DFT results

Compound, Symmetry, System, Method, Result
PdCu2Al4, I4/mmm, -, r2SCAN meta-GGA, interband ε2 (3 eV) 16; interband ε2 (5 eV) 5.3
Sn(PF6)F, P1, electrons, HSE06 + SOC, Seebeck coefficient at 900 K (doping 1e+18 per cm³) -720 μV/K; Seebeck coefficient at 900 K (doping 1e+19 per cm³) -522 μV/K; Seebeck coefficient at 900 K (doping 1e+20 per cm³) -326 μV/K; Seebeck coefficient at 900 K (doping 1e+21 per cm³) -146 μV/K